Computed values

We ran DFT (PBEsol) on trigonal CdGa2HfO6 [#164] and found that its cell volume V is 117.1 Å³ and its number of formula units Z is 1.
We ran r²SCAN+rVV10 on Sc5Ge2Te2 [Cmce] and found that its cell volume V is 780.5 Å³ and its number of atoms in the cell is 36.